DFT results

Q: What does HSE06 give for a pair made of a carbon dopant on an oxygen site and a magnesium dopant on a zirconium site in baddeleyite (ZrO₂)?
A: The metastable E(+4/+3) - E_VBM is 3.22 eV, the metastable E_CBM - E(+4/+3) is 1.99 eV, the metastable E(+3/+2) - E_VBM is 1.96 eV, the metastable E_CBM - E(+3/+2) is 3.25 eV, the metastable E(+2/+1) - E_VBM is 3.59 eV and the metastable E_CBM - E(+2/+1) is 1.61 eV.

Task: estimate the r²SCAN + SOC result for VWCo6 (space group P-6m2).
Answer: MAE density -1.65 MJ/m³, MCA energy -0.13 meV per magnetic atom and spin magnetisation 0.38 T

Q: What does r²SCAN+rVV10 give for NiTh₆Cl₁₅ (space group Im3̄m)?
A: The local magnetic moment on Ni is 0.32 μB and the local magnetic moment on Th is 0.03 μB.

Task: estimate the r²SCAN+rVV10 result for AlSe (space group P6₃/mmc).
Answer: magnetic moment per atom 0.00 μB/atom